Calculated properties

Within r2SCAN, hexagonal Ru3VY2 (P6_3/mmc) is found to have a formation energy per atom of -0.3 eV per atom.
The (110) surface of Ti7WN8 (Fm-3m) (ending in Ti4N4 over Ti3WN4) was studied in r2SCAN, where its work function equals 3.1 eV.
AgMnTe4 (C2/m) was studied in r²SCAN+rVV10, where its unscreened plasma frequency equals 3.64 eV, its Fermi-surface rms average of vF equals 6.07 ×10⁵ m/s, its resistivity–mean free path product (ρλ) equals 24.6 ×10⁻¹⁶ Ω m², its plasma frequency along the direction where it is lowest equals 2.63 eV, its maximum plasma frequency equals 4.38 eV and its electrical resistivity times electron mean free path (ρ·λ) for transport along the best axis equals 17.4 ×10⁻¹⁶ Ω m².
LaCe2GeN5 (I4/mcm) was studied in r2SCAN, where its in-plane electron effective mass m*ab equals 10 mₑ and its electron m* (∥ c) equals 16 mₑ.
Within r2SCAN, ZnCr2Se2S2 (F-43m) is found to have a bulk elastic modulus of 85 GPa.
Bi2Sb2Te3Se3 (R3m) was studied in r²SCAN+rVV10, where its volume equals 31 Å3/atom.
hexagonal Sr3Ba3Sb2As4 (P-62m) was studied in r²SCAN+rVV10 shifted to the HSE06 gap, where its n⊥c (λ = 589 nm) equals 2.91 and its refractive index along the c axis at 589 nm equals 6.15.
a (010)-oriented orthorhombic SnTiSb surface (Fddd) (12.1 Å film) was studied in r²SCAN+D3(BJ)-ATM, where its work function equals 4.1 eV.
Within HSE06, Ca3Lu4O9 (R3) is found to have an a-axis lattice constant of 5.717 Å and a cell parameter along the c axis of 24.58 Å.
Within r²SCAN+U, the (100) surface of Fe(BF4)F (C2/c) (ending in F over F and FeBF, from the bulk band edges) is found to have a surface ionization potential of 6.8 eV.
Within r2SCAN, TaNiPt4 (Cmmm) is found to have a calculated VBM–CBM gap of 0.0 eV.
monoclinic GeNb2O6 (Cc) was studied in r2SCAN, where its average vibrational frequency of the germanium atoms equals 172 cm⁻¹, its average vibrational frequency of the niobium atoms equals 250 cm⁻¹ and its average vibrational frequency of the oxygen atoms equals 423 cm⁻¹.